Computed values

[PBEsol] PtCuAl3 [#107]: conventional cell volume (10 atoms) = 142.9 Å³
[LDA] RbIn4I5 [#87]: conventional cell volume = 779.6 Å³, number of formula units Z = 2
[PET-OMat-S (machine-learned potential)] Li2Ga2TeSe3 [#42]: conventional cell volume = 808.3 Å³, number of formula units Z = 4
[r2SCAN] alpha-Zr [#194]: conventional cell volume = 46.91 Å³, number of atoms in the cell = 2
[HSEsol] Th2Se5 [#60]: conventional cell volume (Z = 4) = 664.7 Å³
[HSE06] Sc6N5 [#12]: conventional cell volume (22 atoms) = 274.1 Å³
[MACE-MPA-0+D3(BJ) (machine-learned potential)] BTe [#164] (remark: doubtful: it relaxed to a cell whose proportions differ from the given one's by over 8%): conventional cell volume (4 atoms) = 76.47 Å³
[LDA] HfS2 [C2/m]: conventional cell volume = 250.3 Å³, number of formula units Z = 4, volume per atom = 20.86 Å³
[r2SCAN] tetragonal perovskite PbTiO3: conventional cell volume (5 atoms) = 66.22 Å³, volume per atom = 13.24 Å³
[PET-MAD-S 1.6 (machine-learned potential)] Si4Ge3C [#215]: conventional cell volume = 143.8 Å³, number of formula units Z = 1, volume per atom = 17.98 Å³
[r2SCAN] NdIr3B2 [#191]: conventional cell volume = 82.20 Å³, number of formula units Z = 1
[HSE06] Rb2ZrClBr5 [I4mm]: conventional cell volume = 634.5 Å³, number of atoms in the cell = 18
[PBEsol] InP [#166]: conventional cell volume (hexagonal axes, Z = 6) = 305.9 Å³
[r2SCAN] YScAl2O6 [Pmc21]: conventional cell volume (20 atoms) = 195.2 Å³
[r2SCAN] Ag16BiMg7O32 [I-4]: conventional cell volume (Z = 2) = 1307 Å³
[r2SCAN] YIn5(BO3)6 [P-3]: conventional cell volume (Z = 1) = 321.6 Å³